Calculated properties

Crystal & Symmetry & Functional & Remark & Result \\
\hline
AlSnSe$_{2}$ & No. 140 & HSE06 + SOC & - & Seebeck coefficient at zero doping and T = 300 K -3 μV/K; Seebeck coefficient at zero doping and T = 600 K -4 μV/K; Seebeck coefficient at zero doping and T = 900 K -5 μV/K \\
ZnIn2Te4 & I-4 & r2SCAN + SOC & - & undoped thermopower at 600 K with ∇T along a -494 μV/K; undoped thermopower at 900 K with ∇T along a -298 μV/K; Seebeck tensor component S$_{cc}$ at 600 K without doping -270 μV/K; Seebeck tensor component S$_{cc}$ at 900 K without doping -31 μV/K \\
As$_{5}$Te$_{7}$I & No. 8 & HSE06 + SOC & - & intrinsic thermopower along the third most conductive direction at 300 K -360 μV/K; intrinsic thermopower along the third most conductive direction at 600 K -138 μV/K; intrinsic thermopower along the third most conductive direction at 900 K -122 μV/K \\
hexagonal Pd$_{2}$Ge & - & r2SCAN + SOC & The undoped crystal's own electrons and holes change the coefficient by 10 μV/K or more up to 10²¹ per cm³ at 300 K, up to 10²¹ at 600 K and up to 10²¹ at 900 K, and the second set's often at heavier doping and lower temperature too. Those values hang on the overlap, and on giving electrons and holes the same relaxation time. HSE06 gives these bands no gap & Seebeck coefficient at zero doping and T = 300 K 3 μV/K; Seebeck coefficient at zero doping and T = 600 K 6 μV/K; Seebeck coefficient at zero doping and T = 900 K 10 μV/K \\
CsSb$_{2}$S$_{4}$ & No. 2 & HSE06 + SOC & - & Seebeck coefficient along the maximum-conductivity direction at zero doping and T = 900 K -814 μV/K; zero-doping Seebeck coefficient at 900 K in the second most conductive principal direction 369 μV/K \\
NbNiAs & No. 62 & r2SCAN + SOC & The undoped crystal's own electrons and holes change the coefficient by 10 μV/K or more up to 10²¹ per cm³ at 300 K, up to 10²¹ at 600 K and up to 10²¹ at 900 K, and the second set's often at heavier doping and lower temperature too. Those values, of which some even have their sign reversed, hang on the overlap, and on giving electrons and holes the same relaxation time. r2SCAN can close a real gap. HSE06 gives these bands no gap & Seebeck tensor component S$_{cc}$ at 300 K without doping 28 μV/K; Seebeck tensor component S$_{cc}$ at 600 K without doping 23 μV/K; Seebeck tensor component S$_{cc}$ at 900 K without doping 16 μV/K \\
tetradymite-type Bi$_{2}$TeSe$_{2}$ & - & HSE06 + SOC & - & Seebeck coefficient at zero doping and T = 300 K -203 μV/K; Seebeck coefficient at zero doping and T = 600 K -98 μV/K \\
CaP$_{3}$ (calcium triphosphide) & No. 2 & HSE06 + SOC & - & Seebeck coefficient along the maximum-conductivity direction at zero doping and T = 300 K 158 μV/K; Seebeck coefficient along the maximum-conductivity direction at zero doping and T = 600 K 123 μV/K; Seebeck coefficient along the maximum-conductivity direction at zero doping and T = 900 K 106 μV/K; zero-doping Seebeck coefficient at 300 K in the second most conductive principal direction -374 μV/K; zero-doping Seebeck coefficient at 600 K in the second most conductive principal direction -231 μV/K; zero-doping Seebeck coefficient at 900 K in the second most conductive principal direction -180 μV/K \\
Al2SiO & I-42d & r2SCAN + SOC & The undoped crystal's own electrons and holes change the coefficient by 10 μV/K or more up to 10²⁰ per cm³ at 300 K, up to 10²¹ at 600 K and up to 10²¹ at 900 K, and the second set's often at heavier doping and lower temperature too. Those values hang on the overlap, and on giving electrons and holes the same relaxation time. r2SCAN can close a real gap. HSE06 gives these bands no gap & Seebeck coefficient at zero doping and T = 300 K 18 μV/K; Seebeck coefficient at zero doping and T = 600 K 26 μV/K; Seebeck coefficient at zero doping and T = 900 K 27 μV/K \\
BaLaCuTe$_{2}$Se & No. 63 & HSE06 + SOC & - & Seebeck coefficient at zero doping and T = 600 K -223 μV/K; Seebeck coefficient at zero doping and T = 900 K -173 μV/K \\
SrCa$_{2}$PN & No. 123 & r2SCAN + SOC & The undoped crystal's own electrons and holes change the coefficient by 10 μV/K or more up to 10¹⁸ per cm³ at 900 K, and the second set's often at heavier doping and lower temperature too. Those values hang on the gap, and on giving electrons and holes the same relaxation time. r2SCAN usually makes a gap too narrow. HSE06 gives these bands a gap of 1.17 eV & Seebeck coefficient at zero doping and T = 600 K -114 μV/K; Seebeck coefficient at zero doping and T = 900 K -98 μV/K \\
2H-tungsten diselenide & - & r2SCAN + SOC & The undoped crystal's own electrons and holes change the coefficient by 10 μV/K or more up to 10¹⁸ per cm³ at 900 K, and the second set's often at heavier doping and lower temperature too. Those values hang on the gap, and on giving electrons and holes the same relaxation time. r2SCAN usually makes a gap too narrow. HSE06 gives these bands a gap of 1.40 eV & Seebeck coefficient at zero doping and T = 600 K -181 μV/K; Seebeck coefficient at zero doping and T = 900 K -106 μV/K \\
ScB$_{2}$C$_{2}$ & No. 55 & r2SCAN + SOC & The undoped crystal's own electrons and holes change the coefficient by 10 μV/K or more up to 10²¹ per cm³ at 300 K, up to 10²¹ at 600 K and up to 10²¹ at 900 K, and the second set's often at heavier doping and lower temperature too. Those values, of which some even have their sign reversed, hang on the overlap, and on giving electrons and holes the same relaxation time. r2SCAN can close a real gap & Seebeck coefficient at zero doping and T = 300 K -3 μV/K; Seebeck coefficient at zero doping and T = 600 K -5 μV/K; Seebeck coefficient at zero doping and T = 900 K -7 μV/K \\
Ba$_{2}$Pt$_{3}$O$_{8}$ & No. 12 & r2SCAN + SOC & The undoped crystal's own electrons and holes change the coefficient by 10 μV/K or more up to 10¹⁸ per cm³ at 900 K, and the second set's often at heavier doping and lower temperature too. Those values hang on the gap, and on giving electrons and holes the same relaxation time. r2SCAN usually makes a gap too narrow. HSE06 gives these bands a gap of 2.56 eV & Seebeck coefficient along the maximum-conductivity direction at zero doping and T = 600 K 692 μV/K; Seebeck coefficient along the maximum-conductivity direction at zero doping and T = 900 K 477 μV/K; zero-doping Seebeck coefficient at 600 K in the second most conductive principal direction -15 μV/K; zero-doping Seebeck coefficient at 900 K in the second most conductive principal direction 88 μV/K; intrinsic thermopower along the third most conductive direction at 600 K 304 μV/K; intrinsic thermopower along the third most conductive direction at 900 K 245 μV/K \\
InF (indium monofluoride) & No. 129 & HSE06 + SOC & - & Seebeck coefficient at zero doping and T = 300 K -8 μV/K; Seebeck coefficient at zero doping and T = 600 K -16 μV/K; Seebeck coefficient at zero doping and T = 900 K -23 μV/K \\
HfSiSe (hafnium silicon selenide) & No. 129 & r2SCAN + SOC & The undoped crystal's own electrons and holes change the coefficient by 10 μV/K or more up to 10²¹ per cm³ at 300 K, up to 10²¹ at 600 K and up to 10²¹ at 900 K, and the second set's often at heavier doping and lower temperature too. Those values, of which some even have their sign reversed, hang on the overlap, and on giving electrons and holes the same relaxation time. r2SCAN can close a real gap. HSE06 gives these bands no gap & undoped thermopower at 600 K with ∇T along a -3 μV/K; undoped thermopower at 900 K with ∇T along a 0 μV/K; Seebeck tensor component S$_{cc}$ at 300 K without doping -35 μV/K; Seebeck tensor component S$_{cc}$ at 600 K without doping -50 μV/K; Seebeck tensor component S$_{cc}$ at 900 K without doping -48 μV/K \\